## ZrPt5Al2 (P4/mmm)
DFT-r2SCAN results
conventional cell volume: 122.5 Å³
number of formula units Z: 1

## Fe2Pt3Sn (Cmmm)
DFT-r2SCAN results
conventional cell volume: 181.8 Å³
number of atoms in the cell: 12

## PdAsSe (P2_13)
DFT-r2SCAN results
conventional cell volume: 231.7 Å³
number of atoms in the cell: 12

## ZnSnSbBi (R3m)
DFT-r2SCAN results
conventional cell volume (hexagonal axes, 12 atoms): 396.8 Å³

## CoBaN (Cmcm)
DFT-r2SCAN results
conventional cell volume (36 atoms): 731.5 Å³

## Hf2Ag (I4/mmm)
DFT-PBEsol results
conventional cell volume (6 atoms): 119.5 Å³

## GdBiO4 (P21/c)
DFT-r2SCAN results
conventional cell volume: 330.6 Å³
number of atoms in the cell: 24

## NiPt2RuMo4 (Amm2)
optPBE-vdW results
conventional cell volume: 239.0 Å³
number of formula units Z: 2

## Y6ScInN8 (R-3m)
DFT-PBEsol results
conventional cell volume (hexagonal axes): 656.6 Å³
number of formula units Z: 3

## Ti4TaMo2Al9 (Pmmm)
DFT (LDA) results
conventional cell volume (16 atoms): 242.1 Å³

## AlCo3Mn2 (Cmmm)
DFT-r2SCAN results
conventional cell volume (Z = 2): 136.7 Å³

## CaCu3Zn2 (Cmmm)
DFT-r2SCAN results
conventional cell volume: 187.4 Å³
number of formula units Z: 2